## BaPt5Si12 [C2/m]
r²SCAN results
minimum Si–Si interatomic distance: 2.32 Å
Pt–Si nearest-neighbor distance: 2.41 Å
Ba–Si nearest-neighbor distance: 3.34 Å

## CsBiCuBr5 [C2/c]
r²SCAN+rVV10 results
Cu–Br nearest-neighbor distance: 2.41 Å
Bi–Br nearest-neighbor distance: 2.82 Å
Cs–Br nearest-neighbor distance: 3.48 Å